First-principles data

tetragonal GdYN2 (space group P4/mmm, #123) by PBEsol (remark: another spin order may be lower) → net moment 6.99 μB/formula unit
Sr2ZnSi3 (space group Imm2) by r2SCAN → net moment 0.00 μB/formula unit
orthorhombic Si3B4 (space group Cmcm, #63) by r2SCAN → net moment 0.00 μB/formula unit
orthorhombic RhSn10Ge4SbO32 (space group Fmm2, #42) by HSE06 → net moment 0.00 μB/formula unit